We ran r2SCAN on Ga2IrHf6 (P-62m, #189) and found that its colour CIELAB (L*) is 75, its colour CIELAB (a*) is 1, its colour CIELAB (b*) is 0.00 and its colour CIELAB (C*) is 1.
When Ga3Pt4ScCa2 (P-4m2, #115) is calculated with r2SCAN, the colour CIELAB (L*) is 78, the colour CIELAB (a*) is 3, the colour CIELAB (b*) is 6 and the colour CIELAB (C*) is 6.
When Zn8Au3Y3 (C2/m, #12) is calculated with r2SCAN, the colour CIELAB (L*) is 81, the colour CIELAB (a*) is 3, the colour CIELAB (b*) is 4 and the colour CIELAB (C*) is 5.
When Pt7Ga2Sn (I4/mmm) is calculated with r2SCAN, the colour CIELAB (L*) is 82, the colour CIELAB (a*) is 0.00, the colour CIELAB (b*) is 1 and the colour CIELAB (C*) is 2.
When AgNbZr (P4/nmm, #129) is calculated with r2SCAN, the colour CIELAB (L*) is 81, the colour CIELAB (a*) is -2, the colour CIELAB (b*) is 2 and the colour CIELAB (C*) is 3.
When CaLa2Pd4Al3 (P-4m2) is calculated with r2SCAN, the colour CIELAB (L*) is 79, the colour CIELAB (a*) is -3, the colour CIELAB (b*) is 17 and the colour CIELAB (C*) is 17.
When SnAuHo (P6_3mc, #186) is calculated with r2SCAN, the colour CIELAB (L*) is 80, the colour CIELAB (a*) is -1, the colour CIELAB (b*) is 0.00 and the colour CIELAB (C*) is 1.
We ran r2SCAN on LaIrSi2 (Cmcm) and found that its colour CIELAB (L*) is 74, its colour CIELAB (a*) is -1, its colour CIELAB (b*) is 8 and its colour CIELAB (C*) is 8.
When ScY3Ca3Se8 (R-3m, #166) is calculated with r2SCAN+rVV10, the colour CIELAB (L*) is 44, the colour CIELAB (a*) is -1, the colour CIELAB (b*) is -10 and the colour CIELAB (C*) is 10.
When ZnAuPt2 (P4/mmm, #123) is calculated with r2SCAN, the colour CIELAB (L*) is 81, the colour CIELAB (a*) is -4, the colour CIELAB (b*) is 3 and the colour CIELAB (C*) is 5.
We ran r2SCAN on NiTa2B2 (P4/mbm, #127) and found that its colour CIELAB (L*) is 74, its colour CIELAB (a*) is 1, its colour CIELAB (b*) is 0.00 and its colour CIELAB (C*) is 1.
When Al10Ag2Sr (Fmmm, #69) is calculated with r2SCAN, the colour CIELAB (L*) is 90, the colour CIELAB (a*) is 0.00, the colour CIELAB (b*) is 0.00 and the colour CIELAB (C*) is 0.00.
When Al2PtMg (Cmcm, #63) is calculated with r2SCAN, the colour CIELAB (L*) is 79, the colour CIELAB (a*) is 7, the colour CIELAB (b*) is 7 and the colour CIELAB (C*) is 10.
We ran r2SCAN on CoTaHf (Ima2, #46) and found that its colour CIELAB (L*) is 81, its colour CIELAB (a*) is 1, its colour CIELAB (b*) is 4 and its colour CIELAB (C*) is 4.
When C15 Pt2Y is calculated with r2SCAN, the colour CIELAB (L*) is 84, the colour CIELAB (a*) is -4, the colour CIELAB (b*) is 1 and the colour CIELAB (C*) is 5.
When ordered LaGe1.5Si0.5 (Pmm2, #25) is calculated with r2SCAN, the colour CIELAB (L*) is 76, the colour CIELAB (a*) is 2, the colour CIELAB (b*) is -1 and the colour CIELAB (C*) is 3.
When InAgCu3 (C2/m, #12) is calculated with r2SCAN, the colour CIELAB (L*) is 87, the colour CIELAB (a*) is 5, the colour CIELAB (b*) is 8 and the colour CIELAB (C*) is 9.
We ran r2SCAN on TiIr5Al4 (P4/mmm) and found that its colour CIELAB (L*) is 72, its colour CIELAB (a*) is 3, its colour CIELAB (b*) is -1 and its colour CIELAB (C*) is 4.
We ran r2SCAN on CuNi3 (Pmm2, #25) and found that its colour CIELAB (L*) is 86, its colour CIELAB (a*) is 0.00, its colour CIELAB (b*) is 5 and its colour CIELAB (C*) is 5.